Within DFT-HSE06, YRh3Ga2 (space group P6/mmm, #191) is found to have a wavenumber of the lowest-lying optical phonon at the Brillouin zone centre (negative if imaginary) of -27.91 cm⁻¹.
ThCr2Si2-type BaRh2As2 (space group I4/mmm, #139) was studied in DFT-r2SCAN, where its unscreened Drude plasma energy equals 4.06 eV, its lowest principal unscreened plasma frequency equals 3.84 eV, its lowest volume plasmon energy E_p equals 10.81 eV, its α_s (opaque sample) equals 52 %, its visible light transmittance of a 10 nm film equals 36 % and its hyperbolic window width equals 0.00 eV.
BeZnGe2As4 (space group I-42m, #121) was studied in HSE06 with spin–orbit coupling, where its undoped electrical conductivity over relaxation time at 300 K equals 0.00079 ×10¹⁸ per Ω m s, its undoped electrical conductivity over relaxation time at 600 K equals 0.090 ×10¹⁸ per Ω m s and its undoped electrical conductivity over relaxation time at 900 K equals 0.60 ×10¹⁸ per Ω m s.
PbGeSi6 (space group R3m, #160) was studied in DFT-r2SCAN, where its ρ equals 4.147 g cm⁻³, its mean nearest-neighbour distance equals 2.418 Å, its a equals 7.986 Å, its c-axis lattice parameter equals 9.751 Å and its mean bond length between the Pb site and its 4 nearest neighbours equals 2.586 Å.
Y2IrAu (space group P4/mmm, #123) was studied in DFT-r2SCAN, where its V/N equals 21.5 Å³/atom.
Ba2Rh3Ge (space group R-3m, #166) was studied in DFT-r2SCAN, where its ρλ figure of merit along the worst transport axis equals 19.2 ×10⁻¹⁶ Ω m².
Within DFT-r2SCAN, K6InF12 (space group R-3, #148) is found to have a formation enthalpy of -2.51 eV/atom.
Within r2SCAN+U+rVV10, CsBaNiCl6 (space group I-4m2, #119) is found to have a NN Ni–Cl separation of 2.28 Å, a NN Ba–Cl separation of 3.38 Å and a NN Cs–Cl separation of 3.38 Å.